compound  space group  case  theory  remark  result
hexagonal TmMnO3  P63cm, No. 185  -  r2SCAN+U  -  conduction-band density-of-states effective mass 1.1 m0; effective density of states in the conduction band at 300 K 2.9e+19 per cm³; gap to the next-higher conduction band in the same spin channel 0.00 eV; E_CBM(opposite spin) − E_CBM 0.61 eV; hole effective mass mp* 5.9 m0; hole DOS mass mdh 5.4 m0
GdOAt  P4/nmm, No. 129  -  r2SCAN+rVV10  -  hole effective mass in the ab plane 0.42 m0; m*h,∥c 3.4 m0
Sc4PI5  C2/m, No. 12  -  r2SCAN+rVV10  -  ε2 at 0.5 eV excluding the intraband (Drude) term 4.5; ε2 at 0.75 eV excluding the intraband (Drude) term 2.3; ε2 at 1 eV excluding the intraband (Drude) term 5.1; ε2 at 1.25 eV excluding the intraband (Drude) term 5.2; ε2 at 1.5 eV excluding the intraband (Drude) term 8.9; ε2 at 2 eV excluding the intraband (Drude) term 5.6
Ca8PdIn2  C2/m  -  r2SCAN  -  shortest Ca–Pd distance 2.97 Å; shortest Ca–In distance 3.22 Å
C16H14O4  Cc, No. 9  -  r2SCAN+rVV10  -  Bader volume averaged over C sites 9.7 Å3; Bader volume averaged over H sites 6.1 Å3; Bader volume averaged over O sites 15.9 Å3
Y4MnOS6  P63mc, No. 186  -  HSE06  -  computed Eg^dir 3.26 eV
Bi2PdO4  P4/ncc, No. 130  for T = 600 K  r2SCAN  -  wavenumber below which modes carry 50% of the heat in a polycrystal with 100 nm grains 40 1/cm; wavenumber below which modes carry 90% of the heat in a polycrystal with 100 nm grains 170 1/cm
CsCd2F6  P-31m, No. 162  -  r2SCAN  -  net spin moment 0.11 Bohr magnetons per atom
Ta2RuCo3Ni2  Cmmm, No. 65  -  HSE06  -  cell volume per atom 12.9 Å^3/atom
Cu0.625Mg0.375WO4  P2/c, No. 13  random-alloy phase  r2SCAN  The cell didn't keep the structure that is given, since it was strained by 5%, so its values are those of a distorted form  mixing energy 7.5 meV/atom; regular solution parameter Ω 0.193 eV per shared site; total spin moment per atom 0.00 Bohr magnetons per atom; theoretical density 7.48 g/cc; relative volume deviation from Vegard's law -0.5 %
BaSn3S4  Cmcm, No. 63  -  r2SCAN+rVV10  has imaginary modes; without LO-TO splitting  top zone-centre optical mode 268 1/cm
bilayer HfNCl  -  -  r2SCAN+rVV10  -  separation energy per unit area 0.248 J/m²; shear stiffness per unit area 11.3 GPa/nm; interlayer gap between outermost atomic planes 3.02 Å
YMoRu  Imma, No. 74  -  r2SCAN  -  C11 223 GPa; C12 112 GPa; C13 168 GPa; C22 263 GPa; C23 106 GPa; C33 215 GPa
W3Mo  I4/mmm  -  r2SCAN  -  λ 0.29; proportion of the total e-ph coupling strength λ carried by the three lowest-lying branches 12 %; superconducting transition temperature 0.00 K; superconducting Tc from anisotropic theory 0.00 K; electronic specific heat coefficient γ including electron-phonon enhancement 5.1 mJ/(K² mol of formula units); Fermi-level density of states g(EF) summed over spin 0.42 per eV per atom
ordered W0.875Mo0.125Se2  P-6m2, No. 187  -  r2SCAN  -  Fröhlich-model mass m* of valence-band holes 0.85 m0; electron Fröhlich mass 0.72 m0
BaSr2Cu(11-20)  R-3m, No. 166  film thickness 10.9 Å  LDA  -  computed electronic band gap 0.00 eV
orthorhombic CaSnO3  -  native Sn interstitial  r2SCAN with HSE06 band edges  further charges may be stable  E(+4/+2) - E_VBM 2.33 eV; E_CBM - E(+4/+2) 1.85 eV; E(+2/+1) - E_VBM 4.10 eV; E_CBM - E(+2/+1) 0.09 eV; E(+1/0) - E_VBM 4.16 eV; E_CBM - E(+1/0) 0.02 eV
K6TeO6  R-3, No. 148  -  r2SCAN shifted to the HSE06 gap  -  n(E ⊥ c) at 589 nm 1.71; refractive index for 589 nm light polarised parallel to the c-axis 1.74
TiSbO3Cl  C2/m  -  r2SCAN+rVV10  -  conduction-band effective mass along b 0.80 m0; electron effective mass me* at 4° from a 6.1 m0
KPdZrF7  Pnna, No. 52  -  r2SCAN  -  net spin moment 0.00 Bohr magnetons per atom
NiGe(BO3)2  R-3, No. 148  -  r2SCAN+U and HSE06  -  εs 8.1
amorphous Mg0.8Ga0.2O1.1 on monolayer WSe2  -  -  dielectric-dependent PBE0  a learned potential made the glass; this method failed its lab check  computed insulator bandgap Eg 5.337 eV
Li2PbO2  P-1, No. 2  -  r2SCAN  -  average partial charge on lithium by Bader partitioning 0.89 e; average partial charge on lead by Bader partitioning 1.10 e; average partial charge on oxygen by Bader partitioning -1.44 e
CrP(101)  Pnma, No. 62  terminated by P over CrP  r2SCAN  -  WF 5.22 eV